DFT results

## Y5Bi4As [I4/mmm]
HSE results
calculated band gap: 0.0 eV

## TaFe4Rh [F-43m]
r²SCAN results
tantalum site moment: -0.60 Bohr magnetons
iron site moment: 2.58 Bohr magnetons
rhodium site moment: 0.74 Bohr magnetons

## SbSe [P-3m1]
r²SCAN+rVV10 results
averaged Sb self-IFC: 86 N/m
averaged Se self-IFC: 65 N/m

## GdCoC2 [Amm2]
r²SCAN results
DOS at EF: 0.32 per eV per atom

## BaSn3O4 [P-62c]
r²SCAN results
averaged Ba self-IFC: 82 N/m
averaged Sn self-IFC: 214 N/m
averaged O self-IFC: 155 N/m

## SrInAlS4 [P4/nbm]
r²SCAN+D3(BJ)-ATM results
calculated minimum direct band gap: 2.981 eV

## Li3AlSiO5 [Pna21]
r²SCAN results
remark: signs depend on the cell's orientation
second-order non-linear optical coefficient d33: -0.84 pm/V
second-order non-linear optical coefficient d32: 0.22 pm/V
second-order non-linear optical coefficient d31: 0.07 pm/V

## K2CaH4 [I4/mmm]
GGA-PBEsol results
static dielectric constant: 15

## Ba2SiSe4 [P21/m], vanadium-on-silicon substitution
r²SCAN+rVV10 with HSE06 band edges results
full width at half maximum of the emission band at 300 K for hole capture at charge -1: 0.38 eV

## TaNbVW [F-43m]
r²SCAN results
net spin moment: 0.0 μ_B/atom

## Cu2GeTe2S [Imm2]
r²SCAN results
ρ: 5.67 g/cm^3
ΔE vs. competing phases: 57 meV/atom
cohesive energy (E_coh): 3.36 eV/atom
electronic DOS g(EF): 0.22 per eV per atom

## GaZr2MoN5 [P1]
r²SCAN results
cell volume per atom: 12 A^3/atom